First-principles data

Within MS2, Mn2FeGa (P4/mmm) is found to have a volume of 12 A^3/atom. Hf2GeN (P63/mmc) was studied in PBEsol, where its volume equals 15 A^3/atom.